At the r2SCAN+rVV10 level, Co2Si-type distrontium germanide shows a computed direct band gap of 0.65 eV.

According to r²SCAN, BaCoNiGe2 [I-4m2] has a heat of formation of -0.42 eV per atom.

At the r²SCAN level, LaGa2Al2 [I4/mmm] shows an average La Bader charge of 1.37 e, an average Ga Bader charge of -1.71 e and an average Al Bader charge of 1.03 e.

At the HSE level, K2CdHfSe4 [P2/m] shows a computed Eg of 1.44 eV.

According to SevenNet-0 (machine-learned potential), Ni2Rh4Sc2BC [P4/mmm] (m/n superlattice, m = 1, n = 1) has an average volume per atom of 13.5 Å3/atom.

According to r2SCAN+rVV10, AuIr2Cr3Zr6 [Cmmm] has an average volume per atom of 17.8 Å3/atom.

According to GGA-PBEsol, Na2AsH [I4mm] (remark: doubtful; without LO-TO splitting) has a maximum zone-center phonon frequency (no LO-TO splitting) of 1955 cm⁻¹.

At the r²SCAN level, Co4Sb3As [Pmm2] shows a minimum cobalt–arsenic bond distance d_min of 2.43 Å, a distance between nearest cobalt atoms of 2.46 Å and a minimum cobalt–antimony bond distance d_min of 2.51 Å.